Li$_2$Cd$_5$O$_5$ in C2/m was studied in r²SCAN, where its mean imaginary part of the interband dielectric function from 800 to 2500 nm equals 4.6.
Within HSE06, BaCaZn$_2$Bi$_2$H$_2$ in Pm (1 + 1 superlattice) is found to have a volume of 22.9 Å3/atom.
Within r²SCAN, La$_2$RhIrAl$_4$ in Amm2 is found to have an electric field gradient (EFG) V$_{zz}$ at rhodium nuclei of 13.7 ×10²¹ V/m² and a Rh quadrupolar asymmetry parameter η$_Q$ of 0.08.
Within r2SCAN+rVV10, C11H12ClNO3 in P-1 is found to have a CBM effective mass of 8.60 m_0.
Within r2SCAN+rVV10 shifted to the HSE06 gap, Ge2SeS in R3m is found to have a long-wavelength index of refraction of 2.96, a high-frequency dielectric constant ε$_∞$ of 8.79, an index of refraction at 589 nm of 3.42, a double refraction at long wavelengths of 0.139, a Δn at 589 nm of 0.023 and a threshold energy for direct absorption of 1 per micrometer of 1.79 eV.
BaSrNbO$_4$ in I4mm was studied in r²SCAN, where its electric field gradient (EFG) V$_{zz}$ at barium nuclei equals -6.45 ×10²¹ V/m², its Ba quadrupolar asymmetry parameter η$_Q$ equals 0.00, its magnitude of e²qQ/h at the Ba site equals 36.8 MHz, its highest zero-field quadrupole resonance frequency of the Ba nuclei equals 18.4 MHz, its electric field gradient (EFG) V$_{zz}$ at strontium nuclei equals -4.00 ×10²¹ V/m² and its Sr quadrupolar asymmetry parameter η$_Q$ equals 0.00.
Ca$_4$Cu$_2$Ag$_5$ in P2/m was studied in r²SCAN, where its average QTAIM atomic volume of Ca equals 14.8 Å³, its average QTAIM atomic volume of Cu equals 22.6 Å³ and its average QTAIM atomic volume of Ag equals 28.9 Å³.
Within r²SCAN, YScS$_3$ in Pnma (at 300 K) is found to have a median mean free path of heat carriers of 10 nm, a median heat-carrier speed of 2.4 km/s and a median phonon lifetime (heat-carrying modes) of 4.3 ps.
Mn2Ni9As in P4/mmm was studied in r²SCAN, where its magnitude of e²qQ/h at the As site equals 14.7 MHz and its highest zero-field quadrupole resonance frequency of the As nuclei equals 7.33 MHz.
Within HSE06, as a correction to r2SCAN+rVV10, the LiCuSe$_2$(010) surface in Pnnm is found to have a surface ionization potential from the HSE06 hybrid functional of 5.54 eV and a surface hybrid-functional (HSE06) electron affinity at the most stable facet of 5.11 eV.
AgPdO$_2$ in P2/m was studied in HSE06 + SOC, where its Seebeck coefficient S (undoped, DOS scattering, 600 K) equals -802 μV/K and its Seebeck coefficient S (undoped, DOS scattering, 900 K) equals -602 μV/K.
A selenium-on-indium antisite defect (SeIn) in tetragonal AgInSe$_2$ was studied in r2SCAN+rVV10 with HSE06 band edges, where its unpaired-electron count n$_{unp}$ at a net charge of +1 equals 0.00, its unpaired-electron count n$_{unp}$ at a net charge of 0 equals 1 and its unpaired-electron count n$_{unp}$ at a net charge of -1 equals 0.00.
Within r²SCAN, Y3CuAl4 in Pmmn is found to have a CIELAB lightness L* of 78, an a* coordinate in CIELAB color space of 1, a b* (CIELAB color) of 4 and a CIE 1976 a,b chroma of 4.
Within r²SCAN, MgSb$_4$O$_8$ in P$\bar{1}$ is found to have a volume of 14.3 Å3/atom.
Rh$_5$GaAl$_2$ in Pbam was studied in r²SCAN, where its C44 equals 120 GPa, its C55 equals 106 GPa and its C66 equals 73.1 GPa.
marcasite-type NiSe$_2$ was studied in r²SCAN, where its calculated energy band gap equals 0.35 eV.